formula  space group  method  chlorine 3p band centre (filled states only, valence band top at zero) [eV]
ordered LaI₂.₅Cl₀.₅  Pm, #6  r²SCAN+rVV10  -2.99